{"formula": "Y3InO", "sg": "P4/nmm", "xc": "DFT-r2SCAN", "mean Bader atomic volume of yttrium [Å^3]": 19.1, "mean Bader atomic volume of indium [Å^3]": 43.0, "mean Bader atomic volume of oxygen [Å^3]": 13.6}
{"formula": "TlMnNpCl6", "sg": "P-31c", "xc": "r²SCAN+U", "mean Bader atomic volume of thallium [Å^3]": 34.3, "mean Bader atomic volume of manganese [Å^3]": 11.4, "mean Bader atomic volume of neptunium [Å^3]": 21.6, "mean Bader atomic volume of chlorine [Å^3]": 34.4}
{"formula": "La6PdTe5", "sg": "C2/m, monoclinic", "xc": "r²SCAN+rVV10", "mean Bader atomic volume of lanthanum [Å^3]": 24.5, "mean Bader atomic volume of palladium [Å^3]": 37.3, "mean Bader atomic volume of tellurium [Å^3]": 42.1}
{"formula": "MgNb4Ir5", "sg": "P4/mmm, tetragonal", "xc": "DFT-r2SCAN", "mean Bader atomic volume of magnesium [Å^3]": 5.0, "mean Bader atomic volume of niobium [Å^3]": 12.5, "mean Bader atomic volume of iridium [Å^3]": 20.4}
{"formula": "LaCuGe3", "sg": "Cmmm, orthorhombic", "xc": "DFT-r2SCAN", "mean Bader atomic volume of lanthanum [Å^3]": 22.1, "mean Bader atomic volume of copper [Å^3]": 14.3, "mean Bader atomic volume of germanium [Å^3]": 21.4}
{"formula": "C13H11ClN2O7", "sg": "P-1, triclinic", "xc": "r²SCAN+rVV10", "mean Bader atomic volume of carbon [Å^3]": 9.9, "mean Bader atomic volume of hydrogen [Å^3]": 5.6, "mean Bader atomic volume of oxygen [Å^3]": 16.3, "mean Bader atomic volume of nitrogen [Å^3]": 8.7, "mean Bader atomic volume of chlorine [Å^3]": 5.4}
{"formula": "In2S3", "sg": "Fddd, orthorhombic", "xc": "DFT-r2SCAN", "mean Bader atomic volume of indium [Å^3]": 15.2, "mean Bader atomic volume of sulfur [Å^3]": 28.2}
{"formula": "Mg2CdO2(SO4)", "sg": "P-1", "xc": "DFT-r2SCAN", "mean Bader atomic volume of magnesium [Å^3]": 5.1, "mean Bader atomic volume of cadmium [Å^3]": 16.0, "mean Bader atomic volume of sulfur [Å^3]": 3.4, "mean Bader atomic volume of oxygen [Å^3]": 15.0}
{"formula": "La5InGa4", "sg": "P4/mmm, tetragonal", "xc": "DFT-r2SCAN", "mean Bader atomic volume of lanthanum [Å^3]": 25.1, "mean Bader atomic volume of indium [Å^3]": 34.4, "mean Bader atomic volume of gallium [Å^3]": 29.1}
{"formula": "KLi2MnBr6", "sg": "P-1, triclinic", "xc": "r²SCAN+U+rVV10", "mean Bader atomic volume of potassium [Å^3]": 22.4, "mean Bader atomic volume of lithium [Å^3]": 3.8, "mean Bader atomic volume of manganese [Å^3]": 10.8, "mean Bader atomic volume of bromine [Å^3]": 37.7}
{"formula": "Pd3Pt4Cu2", "sg": "C2/m", "xc": "DFT-r2SCAN", "mean Bader atomic volume of palladium [Å^3]": 14.2, "mean Bader atomic volume of platinum [Å^3]": 16.5, "mean Bader atomic volume of copper [Å^3]": 10.4}
{"formula": "MgRu2Ga2", "sg": "P4/mbm", "xc": "DFT-r2SCAN", "mean Bader atomic volume of magnesium [Å^3]": 5.7, "mean Bader atomic volume of ruthenium [Å^3]": 20.4, "mean Bader atomic volume of gallium [Å^3]": 13.5}
{"formula": "Mg4P6N12S", "sg": "I-43m", "xc": "DFT-r2SCAN", "mean Bader atomic volume of magnesium [Å^3]": 5.6, "mean Bader atomic volume of phosphorus [Å^3]": 3.4, "mean Bader atomic volume of nitrogen [Å^3]": 16.7, "mean Bader atomic volume of sulfur [Å^3]": 41.0}
{"formula": "C6H7O3F", "sg": "P1, triclinic", "xc": "r²SCAN+rVV10", "mean Bader atomic volume of carbon [Å^3]": 6.9, "mean Bader atomic volume of hydrogen [Å^3]": 5.7, "mean Bader atomic volume of oxygen [Å^3]": 13.0, "mean Bader atomic volume of fluorine [Å^3]": 14.4}
{"formula": "Ca3Ga2GeSi", "sg": "Imm2, orthorhombic", "xc": "DFT-r2SCAN", "mean Bader atomic volume of calcium [Å^3]": 15.3, "mean Bader atomic volume of gallium [Å^3]": 24.6, "mean Bader atomic volume of germanium [Å^3]": 35.9, "mean Bader atomic volume of silicon [Å^3]": 35.3}
{"formula": "MgIr3B", "sg": "P-62m, hexagonal", "xc": "DFT-r2SCAN", "mean Bader atomic volume of magnesium [Å^3]": 5.4, "mean Bader atomic volume of iridium [Å^3]": 18.5, "mean Bader atomic volume of boron [Å^3]": 6.1}